Al2YScN4 (Pm) / PBEsol / unit-cell volume: 105.2 Å³ / number of atoms in the cell: 8 / volume per atom: 13.14 Å³